compound & symmetry & case & functional & median heat-carrier MFP [nm] & κ-weighted median phonon speed [km/s] & median phonon scattering time for heat-carrying modes [ps] \\
\hline
Ca3 S1 Se2 & P-3m1, trigonal & 600 K & r2SCAN+rVV10 & 15 & 2.6 & 5.9 \\